1. Zn3BeO4 in Pmn21: r2SCAN calculated electronic band gap Eg in the nonpolar reference state 2.23 eV
2. BaBi2Ta2O9 in Cmc21: r2SCAN calculated electronic band gap Eg in the nonpolar reference state 2.72 eV